Compound & Space group & System & Method & Remark & Result \\
\hline
trigonal H6 Ir1 Pb1 Rb1 & P3m1 & - & PBEsol & without LO-TO splitting & maximum zone-center phonon frequency (no LO-TO splitting) 2024 cm⁻¹ \\
triclinic C10H24CdCl2N4S2 & P-1 & - & r2SCAN+rVV10 & - & elastic constant C44 7.5 GPa; elastic constant C55 5.5 GPa; elastic constant C66 5.9 GPa; elastic constant C14 -0.4 GPa; elastic constant C15 -0.7 GPa; elastic constant C16 1.5 GPa \\
triclinic Ca13 Mg2 & P-1 & - & r2SCAN & - & ρ_calc 1.57 g cm⁻³ \\
rhombohedral Ge4 S1 Se1 Te2 & R3m & - & PET-MAD-S 1.6 (machine-learned potential) & - & frequency of the lowest Γ-point optical mode (negative values denote imaginary frequencies) 43.30 cm⁻¹ \\
La2Cu3AgAs4 & P-4m2 & - & r2SCAN & - & abs. cross section per particle volume (small sphere in water, 400–700 nm) 13 μm²/μm³; abs. cross section per particle volume (small sphere in water, 700–1350 nm) 6.2 μm²/μm³ \\
cubic Ba1 O3 Ta1 & Pm-3m & - & r2SCAN & - & real permittivity ε′ at 633 nm -0.76; absorptive part ε_2 of the complex permittivity for 633 nm light 0.45 \\
triclinic Ag3 Au1 O6 & P1 & - & MACE-MPA-0 (machine-learned potential) & - & mean atomic volume 14 Å3/atom \\
rhombohedral As2 Ca1 Ga2 O7 & R32 & - & r2SCAN & - & shortest Ga–O distance 1.77 Å; shortest As–O distance 1.79 Å; shortest Ca–O distance 2.43 Å \\
CoP2 & P21/c & - & r2SCAN + spin-orbit coupling & The undoped crystal's own electrons and holes change the coefficient by 10 μV/K or more up to 10¹⁹ per cm³ at 600 K and up to 10²⁰ at 900 K, and the second set's often at heavier doping and lower temperature too. Those values hang on the gap, and on giving electrons and holes the same relaxation time. r2SCAN usually makes a gap too narrow. HSE06 gives these bands a gap of 0.77 eV & intrinsic carrier concentration at 300 K 1.5e+15 cm⁻³; intrinsic carrier concentration at 600 K 1.2e+18 cm⁻³; intrinsic carrier concentration at 900 K 1.5e+19 cm⁻³ \\
monoclinic As1 Pd1 Se4 & P2/m & - & r2SCAN+rVV10 & - & PDOS(E_F) of palladium 4d orbitals per eV per atom of Pd 0.37; PDOS(E_F) of arsenic 4s orbitals per eV per atom of As 0.27; PDOS(E_F) of arsenic 4p orbitals per eV per atom of As 0.043; PDOS(E_F) of selenium 4p orbitals per eV per atom of Se 0.45 \\
tetragonal Br1 Cr1 Li6 O5 & I-4m2 & - & r2SCAN+U & - & shortest Cr–O distance 1.70 Å; shortest Li–O distance 1.94 Å; shortest Li–Br distance 2.98 Å \\
monoclinic O6 Sn1 Ta2 & C2/c & - & HSE06 & - & theoretical energy band gap 3.1 eV \\
triclinic Au1 P5 Sb4 & P1 & - & r2SCAN+rVV10 & - & magnetization M 0.0 μB/atom \\
orthorhombic Ca2 O3 V1 & Immm & - & HLE16 & doubtful & CBM effective mass 3.30 m_e \\
orthorhombic Ag5 Sn3 & Cmcm & - & r2SCAN & - & PDOS(E_F) of silver 4d orbitals per eV per atom of Ag 0.057; PDOS(E_F) of tin 5s orbitals per eV per atom of Sn 0.076; PDOS(E_F) of tin 5p orbitals per eV per atom of Sn 0.60 \\
tetragonal Ag1 Au4 Ba2 Si3 & P-4m2 & - & r2SCAN & - & Drude plasma frequency 4.28 eV; rms band velocity at the Fermi level 6.24 ×10⁵ m/s; ρλ 17.9 ×10⁻¹⁶ Ω m²; smallest principal plasma frequency 3.27 eV; plasma frequency along the direction where it is highest 4.71 eV; ρλ along the most favorable axis 14.4 ×10⁻¹⁶ Ω m² \\
rhombohedral O1 Si1 Y1 & R-3m & - & r2SCAN & - & constant-volume specific heat (Cv, 298 K) 0.469 J g⁻¹ K⁻¹ \\
cubic cadmium telluride & - & yttrium-on-cadmium substitution, in the growth that favours it most & r2SCAN+rVV10 with HSE06 band edges & further charges may be stable & charge-state +1 formation energy (E_F at the VB maximum) 0.00 eV; charge-state 0 formation energy (E_F at the VB maximum) 1.56 eV \\
orthorhombic Pd2 Pt1 & Cmcm & -4.5% uniaxial strain along [001], other dimensions held & r2SCAN & - & frequency of the lowest Γ-point optical mode (negative values denote imaginary frequencies) 102.9 cm⁻¹ \\
tetragonal As1 La4 S3 & I4/mmm & - & r2SCAN+rVV10 & - & wavelength of the dip in R(λ) 610 nm; R_min at the reflectivity dip 9 % \\
tetragonal Be2 Cu1 Ga1 Se4 & I-42m & - & r2SCAN & - & Frohlich constant for electrons 0.419; conduction-band polaron binding energy 19 meV; electron-polaron mass m_pol 0.49 m_e; hole polaron coupling constant (Froehlich alpha) 0.514; hole polaron binding energy 24 meV; polaron mass for holes 0.69 m_e \\
trigonal Ba2 Ca1 O9 Sr1 Ta2 & P-3m1 & - & PBEsol & - & B_0 135 GPa \\
Cu3Al & Imm2 & on the lattice of Ag3Al & r2SCAN & - & frequency of the lowest Γ-point optical mode (negative values denote imaginary frequencies) 50.04 cm⁻¹ \\
monoclinic Br2 I2 Pb1 Zn1 & C2/m & - & MACE-MPA-0+D3(BJ) (machine-learned potential) & without LO-TO splitting & maximum zone-center phonon frequency (no LO-TO splitting) 141 cm⁻¹ \\
CaNbO3 & R-3c & - & HSE06 & - & max abs(m) in Nb atomic spheres 0.47 μB \\
cubic K1 Na1 Sn1 Sr1 & F-43m & - & r2SCAN & - & enthalpy of formation -0.4 eV/atom \\
monoclinic PbTi3O7 (001) on tetragonal SrTiN2 (001) & - & - & r2SCAN+rVV10 & - & ideal work of separation 1.70 J/m2; minimum atom–atom distance between film and substrate 1.82 Å; dipole-induced potential shift at the interface 2.60 eV \\
trigonal Bi1 Cl6 Mg1 Rb1 & P312 & at 1.5 GPa & HSE06+BSE & - & E_b^exc of the direct-exciton ground state 1.155 eV; optical gap (lowest bright exciton) 3.933 eV; photon energy at which the absorption coefficient reaches 10 μm⁻¹ 3.836 eV; reflectivity R(λ = 589 nm) 11.30 %; n at 589 nm 2.013 \\
orthorhombic Hg2 Mg1 S1 Se2 & Cmc21 & - & LDA & - & theoretical lowest direct bandgap 0.221 eV \\
rhombohedral Al1 In1 Sb2 & R3m & oxygen-on-antimony substitution, site 3a at 0 0 0.62 & r2SCAN+rVV10 with HSE06 band edges & - & E_ZPL (electron capture, initial charge +1) 0.77 eV; relaxation energy E_rel (electron capture, initial charge +1) 0.13 eV; average phonon energy for electron capture in charge state +1 25 meV; Huang–Rhys factor (lower bound) for electron capture in the +1 charge state 5.2; classical activation energy for non-radiative electron capture by a centre of charge +1 0.83 eV; vertical emission energy for radiative electron capture by the +1 state 0.65 eV \\
(11-1)-oriented monoclinic F1 Ga1 O4 S1 surface & C2/c & top layer O, then S, O and 2 O & r2SCAN & - & change in distance of the outermost O atoms from the slab midplane on relaxation 0.01 Å \\
triclinic Al1 Ga3 O6 & P-1 & - & r2SCAN & - & averaged Ga self-IFC 352 N/m; averaged Al self-IFC 292 N/m; averaged O self-IFC 275 N/m \\